HgZn₇S₇Se in P3m1, No. 156; DFT (r2SCAN); cell volume V: 329.9 Å³; number of atoms in the cell: 16; volume per atom: 20.62 Å³
BaCuO₂Cl in Cmcm, No. 63; DFT (r2SCAN); unit-cell volume (Z = 4): 411.2 Å³
cubic GeSe; rev-vdW-DF2; unit cell volume: 179.3 Å³; number of atoms in the cell: 8
AlPS₄ in I4̄, No. 82; r²SCAN+D4; volume of the conventional unit cell (12 atoms): 264.7 Å³
Sn₂HfGeN₄ in Cm, No. 8; CAM-B3LYP; volume of the conventional unit cell (16 atoms): 249.9 Å³
TiSiN₂O in Cc, No. 9; DFT (PBE); conventional cell volume (Z = 4): 289.5 Å³; volume per atom: 14.47 Å³
bismuth ruthenium iron oxide Bi₂RuFeO₆ in R3, No. 146; CHGNet 0.3.0 (machine-learned potential); volume of the unit cell (hexagonal axes, Z = 3): 392.4 Å³
Rh3Ni in R-3m; DFT (PBEsol); unit cell volume (hexagonal axes): 154.1 Å³; number of formula units Z: 3; volume per atom: 12.84 Å³
francium lutetium silver bromide Fr₂LuAgBr₆ in Fm3̄m, No. 225; DFT (r2SCAN); cell volume V (40 atoms): 1412 Å³; volume per atom: 35.31 Å³
rubidium magnesium thallium fluoride RbMgTlF₄ in I4mm, No. 107; SevenNet-l3i5 (machine-learned potential); conventional cell volume (14 atoms): 241.3 Å³; volume per atom: 17.24 Å³
CuCdSb in F-43m; r²SCAN+rVV10; unit cell volume (Z = 4): 247.3 Å³; volume per atom: 20.61 Å³
La2MnGaO6 in R-3; DFT (PBEsol); unit cell volume (hexagonal axes, Z = 3): 351.6 Å³; volume per atom: 11.72 Å³
In-Ga compound In₄Ga in I4/m, No. 87; r²SCAN+rVV10; cell volume: 241.6 Å³; number of formula units Z: 2
Ge₆MoWCo₄ in I4/mmm, No. 139; DFT (PBEsol); conventional cell volume: 308.9 Å³; number of formula units Z: 2
LaLuS3 in Pnma; MACE-MPA-0+D3(BJ) (machine-learned potential); volume of the unit cell (Z = 4): 467.3 Å³
BaCoN in Pnma; DFT (r2SCAN); unit cell volume (Z = 20): 1242 Å³
Ag-Pt compound Ag₉Pt in Pmmm, No. 47; DFT (PBEsol); cell volume V (Z = 1): 164.3 Å³; volume per atom: 16.43 Å³
BaSrIrNiO₆ in F4̄3m, No. 216; MACE-MPA-0 (machine-learned potential); unit cell volume: 526.9 Å³; number of formula units Z: 4; volume per atom: 13.17 Å³
Y10Pt5Bi in P4/nbm; DFT (r2SCAN); volume of the conventional unit cell (Z = 2): 807.7 Å³; volume per atom: 25.24 Å³
indium aluminum antimonide InAlSb₂ in R3m, No. 160; DFT (PBEsol); unit cell volume (hexagonal axes, 24 atoms): 763.4 Å³; volume per atom: 31.81 Å³
scandium vanadium oxide ScVO₄ in P2₁2₁2, No. 18; DFT (r2SCAN); volume of the conventional unit cell: 160.9 Å³; number of atoms in the cell: 12
La-Ru-Cd compound La₂Ru₂Cd in Immm, No. 71; PET-OMat-S (machine-learned potential); unit-cell volume: 236.8 Å³; number of formula units Z: 2
actinium copper silicide AcCuSi in P6₃/mmc, No. 194; DFT (r2SCAN); unit cell volume (6 atoms): 140.0 Å³; volume per atom: 23.34 Å³
yttrium indium nitride Y₂InN in P6₃/mmc, No. 194; DFT (r2SCAN); volume of the conventional unit cell: 169.8 Å³; number of atoms in the cell: 8